crystal & space group & functional & result \\
\hline
La2MgAl & Fm-3m & r2SCAN & single-crystal elastic constant C11 58.7 GPa; single-crystal elastic constant C12 33.4 GPa; single-crystal elastic constant C44 42.1 GPa \\
monoclinic Sc4CSeS2 & #10 & r2SCAN & single-crystal elastic constant C46 15.6 GPa \\
CuHfTiS4 & Imma & r2SCAN & single-crystal elastic constant C11 139 GPa; single-crystal elastic constant C12 56.0 GPa; single-crystal elastic constant C13 65.3 GPa; single-crystal elastic constant C22 161 GPa; single-crystal elastic constant C23 68.8 GPa; single-crystal elastic constant C33 131 GPa \\
tetragonal USiSe & #139 & r2SCAN & single-crystal elastic constant C11 175 GPa; single-crystal elastic constant C12 47.3 GPa; single-crystal elastic constant C13 56.6 GPa; single-crystal elastic constant C33 110 GPa; single-crystal elastic constant C44 60.8 GPa; single-crystal elastic constant C66 72.3 GPa \\